rev-vdW-DF2 gives Pb2Bi2Te5 [P-3m1] a volume of 34.2 Å³/atom.
HSE06 predicts that Ga6Ba2O11 [Pnnm] has a formation energy of -2.23 eV/atom.
r2SCAN gives WFePt6 [C2/m] a volume of 15.0 Å³/atom.
r2SCAN with HSE06 band edges predicts that the C_P defect in ordered ZnGeAs1.5P0.5 [C2] (under the most favorable growth conditions for the defect) has a formation energy with Fermi level at valence band top (charge 0) of 2.41 eV and a formation energy with Fermi level at valence band top (charge -1) of 2.42 eV.
r2SCAN gives Co12HoB6 [R-3m] an elastic constant (C11) of 365 GPa, an elastic constant (C12) of 162 GPa, an elastic constant (C13) of 128 GPa, an elastic constant (C33) of 394 GPa, an elastic constant (C44) of 131 GPa and an elastic constant (C14) of -23.5 GPa.
r2SCAN+rVV10 gives BiGdSrBaO6 [P-1] a computed band gap of 2.48 eV.
r2SCAN gives Ru5Zn2B4 [Pbam] a colour CIELAB (L*) of 76, a colour CIELAB (a*) of 1, a colour CIELAB (b*) of 2 and a colour CIELAB (C*) of 2.
r2SCAN gives AlAg2F5 [Immm] (remark: doubtful) a hole mass (harmonic mean over directions) of 4.783 m_e.
HLE16 gives RbAsSe3 [Immm] (remark: doubtful) a mean electronic relative permittivity of 4.125 and a long-wavelength refractive index (mean over directions) of 2.031.
r2SCAN+U gives CoLiFr2F6 [C2/m] a Curie temperature of 0.52 K, a mean field temperature of 0.73 K, a Curie Weiss temperature of -1.1 K and a magnon bandwidth of 0.13 meV.
r2SCAN with HSE06 band edges gives the Nb_W defect in WY6O12 [R-3] a transition level above valence band (0/-1) of 0.98 eV and a transition level below conduction band (0/-1) of 3.55 eV.
r2SCAN+rVV10 predicts that C8H20N2O9 [C2/c] has an electrons per atom (filled shells, C 2p) of 2.5, a band centre from the valence band top (filled shells, C 2p) of -4.96 eV, an electrons per atom (filled shells, H 1s) of 0.6, a band centre from the valence band top (filled shells, H 1s) of -5.61 eV, an electrons per atom (filled shells, O 2p) of 4.7 and a band centre from the valence band top (filled shells, O 2p) of -3.42 eV.
HSE06 gives Na8ZrSi6O18 [R-3m] a computed band gap of 6.29 eV.
r2SCAN predicts that K2RuO6H6 [P-1] has a magnetic moment of 0.00 μB/atom.
When Cu on Ge is measured, the Schottky barrier for electrons is 0.48 eV (300 K, n-type). r2SCAN+rVV10 with HSE06 band edges gives cubic Cu (100) on top of cubic Ge (100) (remark: this method failed a lab check: a barrier's change between two metals on one substrate) an electron barrier of 0.632 eV and a hole barrier of 0.0394 eV.
r2SCAN gives CoRu3 [P63/mmc] a volume of 12.7 Å³/atom.